Calculated properties

| Formula | Space group | Functional | Specific heat capacity at room temperature [J/(g K)] | Electronic contribution to the heat capacity [J/(mol K)] |
|---|---|---|---|---|
| Co7NiSi16 | Fm-3m | r²SCAN | 0.561 | 5 |
| Ce2RhIn8 | P4/mmm | r²SCAN | 0.213 | 4 |
| rock-salt MnN | Fm-3m | r²SCAN | 0.605 | 0.4 |
| Ta3B4 | Immm | r²SCAN | 0.215 | 1.4 |
| hexagonal Mn3Sn | - | r²SCAN | 0.350 | 2.0 |
| α-MoSi2 | I4/mmm | r²SCAN | 0.421 | 0.3 |
| MnP-type RhSi | - | r²SCAN | 0.343 | 0.4 |
| TiTa2C3 | Immm | r²SCAN | 0.249 | 1.2 |
| SrPdIn2 | Cmcm | r²SCAN | 0.239 | 1.2 |
| SmRhSn | P-62m | r²SCAN | 0.204 | 1.5 |
| Sc2Al | P6_3/mmc | r²SCAN | 0.617 | 2.1 |
| Pd3In7 | Im-3m | r²SCAN | 0.224 | 2 |
| hexagonal Ge2Sb2Te5 | - | r2SCAN+rVV10 | 0.219 | 0.9 |